Computed values

r²SCAN gives Rh3RuLa8 (C222) an electrons per atom (filled shells, Rh 4d) of 8.3 and a band centre from the Fermi level (filled shells, Rh 4d) of -2.81 eV.

r²SCAN gives Co2NpGeC (Cmcm) a nearest neighbours (Co–C) of 1.76 Å, a nearest neighbours (Co–Ge) of 2.39 Å and a nearest neighbours (Np–C) of 2.60 Å.